Computed values

When Al5 Co1 Mn1 (Cmcm) (gap: HSE06, wavelength: 193, period: 100, width: 30, height: 150) is calculated with r²SCAN, with independent particles, the thin-film refractive index (n) at λ = 193 nm is 1.17 and the film extinction coefficient at 193 nm is 2.65.